First-principles data

Formula  Symmetry  System  Method  Result
tetragonal lead titanate  P4mm  (001) biaxial strain, ε = -1.6%  DFT (LDA)  E_strained − E_unstrained 3.485 meV atom⁻¹; average in-plane normal stress (+ tensile, − compressive) -2.634 GPa
2H-silicon carbide  -  (0001) biaxial strain, ε = +2%  r2SCAN+D4  E_strained − E_unstrained 15.33 meV atom⁻¹; average in-plane normal stress (+ tensile, − compressive) 11.76 GPa
CaF2  Fm-3m  +1.5% uniaxial strain along [001]  PBE+D3  E_strained − E_unstrained 1.312 meV atom⁻¹; uniaxial tensile stress (negative in compression) 2.019 GPa
boron subphosphide  R-3m  +2.4% biaxial strain parallel to (0001), zero out-of-plane strain  WC  E_strained − E_unstrained 16.72 meV atom⁻¹; average in-plane normal stress (+ tensile, − compressive) 12.25 GPa
theta-tantalum nitride  -  +2.25% axial strain in the [1-100] direction  PET-OMat-S (machine-learned potential)  E_strained − E_unstrained 9.550 meV atom⁻¹; uniaxial tensile stress (negative in compression) 12.24 GPa
stishovite (SiO2)  P42/mnm  +2% uniaxial strain along [100]  RPBE+D3  E_strained − E_unstrained 2.732 meV atom⁻¹; uniaxial tensile stress (negative in compression) 5.782 GPa
Nb3Br8  R-3m  +1% biaxial strain in the (0001) plane  DFT (LDA)  E_strained − E_unstrained 1.794 meV atom⁻¹; average in-plane normal stress (+ tensile, − compressive) 1.277 GPa
rhombohedral sodium azide  -  (0001) biaxial strain, ε = -1.6%  DFT-PBEsol  E_strained − E_unstrained 1.257 meV atom⁻¹; average in-plane normal stress (+ tensile, − compressive) -0.646 GPa